DFT results

Compound, Symmetry, Method, E_BP − E_VBM [eV]
Ba4Bi2O, I4mm, an estimate of the branch point (r²SCAN+rVV10), 0.38